DFT results

compound; space group; method; result
hexagonal GeTa3S6; P63/mcm, no. 193; r2SCAN; "energy above the hull (EAH) 0.0 meV per atom; energy of cohesion 5.63 eV atom⁻¹; density of states at the Fermi level 0.25 per eV per atom; γ_band 5.9 mJ/(mol K²); theoretical density 6.81 g/cm^3; E_form (SOC) -1.075 eV atom⁻¹"
Mg2PdAu8; C2/m; r2SCAN; "energy above the hull (EAH) 6 meV per atom; energy of cohesion 3.52 eV atom⁻¹; density of states at the Fermi level 0.26 per eV per atom; γ_band 6.7 mJ/(mol K²); theoretical density 15.28 g/cm^3; E_form (SOC) -0.346 eV atom⁻¹"
tetragonal Cr5P3; I4/mcm, no. 140; r2SCAN; "energy above the hull (EAH) 103 meV per atom; energy of cohesion 3.79 eV atom⁻¹; density of states at the Fermi level 0.71 per eV per atom; γ_band 13.36 mJ/(mol K²); theoretical density 6.08 g/cm^3"
Sb8Se9; R-3m; r2SCAN+rVV10; "energy above the hull (EAH) 21 meV per atom; energy of cohesion 2.98 eV atom⁻¹; density of states at the Fermi level 0.03 per eV per atom; γ_band 1.0 mJ/(mol K²); theoretical density 5.92 g/cm^3; E_form (SOC) -0.227 eV atom⁻¹"
orthorhombic Cu3PtLa2; Pmm2, no. 25; r2SCAN; "energy above the hull (EAH) 29 meV per atom; energy of cohesion 4.71 eV atom⁻¹; density of states at the Fermi level 0.72 per eV per atom; γ_band 10.14 mJ/(mol K²); theoretical density 8.68 g/cm^3; E_form (SOC) -0.496 eV atom⁻¹"
SrPd2Zn; R-3m; r2SCAN; "energy above the hull (EAH) 0.0 meV per atom; energy of cohesion 3.53 eV atom⁻¹; density of states at the Fermi level 0.30 per eV per atom; γ_band 2.84 mJ/(mol K²); theoretical density 7.90 g/cm^3"
YIr3B2; P6/mmm; r2SCAN; "energy above the hull (EAH) 13 meV per atom; energy of cohesion 7.07 eV atom⁻¹; density of states at the Fermi level 0.30 per eV per atom; γ_band 4.26 mJ/(mol K²); theoretical density 14.23 g/cm^3; E_form (SOC) -0.735 eV atom⁻¹"
hexagonal Ni9Sc2La; P63/mmc, no. 194; r2SCAN; "energy above the hull (EAH) 0.0 meV per atom; energy of cohesion 4.85 eV atom⁻¹; density of states at the Fermi level 0.87 per eV per atom; γ_band 24.7 mJ/(mol K²); theoretical density 7.70 g/cm^3"